Computed values

r2SCAN predicts that cubic ZrNbZn4 in No. 216 (remark: metallic, and in good metals electrons carry most of the heat) has a bulk over shear modulus of 1.72, a longitudinal sound speed of 5.44 km/s, a transverse sound speed of 3.11 km/s, a mean sound speed of 3.46 km/s, a Debye temperature of 411 K and a minimum lattice thermal conductivity of 1.0 W/(m K). G0W0@HSE06 predicts that triclinic Rb2Pt3TiI6Cl6 in No. 2 (start: HSE06) has a least direct gap by G0W0 from HSE06 of 2.54 eV and an excess of the least direct gap over the band gap by G0W0 from HSE06 of 0.06 eV. r²SCAN+rVV10 predicts that tetragonal Pd4Se (100) grown on cubic LaAlO3 (110) (remark: this method failed a lab check: work of separation) has a work of separation of 1.54 J/m². r2SCAN predicts that tetragonal CeAu2Si2 in No. 139 has a cohesive energy of 4.67 eV/atom, a density of 10.25 g/cm³ and a formation energy with spin-orbit coupling of -0.656 eV/atom.